We ran r²SCAN on TiNb14Mo (Cmmm, No. 65) and found that its density ρ is 8.43 g/cm3.